compound; symmetry; case; functional; remark; result
Ba2ZnTeSe5; Cmc2_1; -; r²SCAN+rVV10; -; energy spacing of the two uppermost valence bands 0.14 eV
CaCuF6; C2/m; -; r²SCAN; elastically unstable; stiffness matrix element C46 -22.6 GPa
HoB4; P4/mbm; -; r²SCAN; -; "minimum B–B interatomic distance 1.62 Å; nearest-neighbour Ho–B distance 2.71 Å"
BaTa(PO4)2; C2/m; -; r²SCAN; -; absolute value of the spin moment μS at the Ta site (SOC included) 0.37 μ_B
Ga2Al2GeSb2Te; P222; -; r²SCAN; -; "modulus of rigidity 33 GPa; tensile modulus 82 GPa"
MnInAlSe4; I-4; (001) surface, ending in half a plane of Al over 2 Se, from the bulk band edges; HSE; -; surface electron affinity χ 4.90 eV
HfO2; Pca2_1; Mg–Mg complex (Mg(Hf)–Mg(Hf)); HSE; "the host may rearrange around Mg_Hf–Mg_Hf(0); the host may rearrange around Mg_Hf(0)"; pair binding energy for Mg(Hf)^{0} + Mg(Hf)^{0} -> (Mg(Hf)–Mg(Hf))^{0} (positive means attraction) 1.49 eV
WRuPtPd; Pmmm; -; DFT-LDA; -; "electronic density of states near the Fermi level (within about 0.2 eV) 0.905 states/eV per atom; Fermi-surface average of vF 3.141 10⁵ m/s"